Calculated properties

CuAlSeS (I212121, No. 24) was studied in r2SCAN+rVV10, where its net magnetic moment equals 0.00 μB/formula unit.